Formula; Space group; System; Method; Result
Sc2RhAu; P4/mmm, no. 123; -; r2SCAN; "mean Bader effective charge QB of Sc 1.62 e; mean Bader effective charge QB of Rh -1.70 e; mean Bader effective charge QB of Au -1.53 e"
HfZr3Mn8; R3m, no. 160; -; r2SCAN; "normalized volume derivative of the magnetic moment, (V/M)(dM/dV) 1.43; K 78.1 GPa"
HfZr2NiSi4; Pm, no. 6; -1.5% biaxial strain parallel to (010); MACE-MPA-0 (machine-learned potential); volume per atom 16.0 Å³ per atom
MoSeCl3; C2/c, no. 15; -; r²SCAN+U+rVV10; calculated smallest direct band-gap energy Eg,dir 2.01 eV
C3H14Cl5N; Cc; -; HSE06; calculated band gap 7.24 eV
K3Sb2Cl9; P-3m1, no. 164; -; r²SCAN+rVV10; calculated lowest direct energy gap with spin–orbit effects 2.26 eV
BaAgSeF; P4/nmm, no. 129; fluorine self-interstitial, in the growth limit that most favours this defect; r²SCAN with HSE06 band edges; formation energy for EF in the middle of the band gap 1.52 eV
RbAg2PSe2S2; C2; -; r²SCAN+rVV10 shifted to the HSE06 gap; "index of refraction at 12° to the a-axis for a wavelength of 589 nm 2.47; refractive index along the b axis at 589 nm 2.64; principal refractive index at 589 nm (axis inclined 25° to c) 2.69"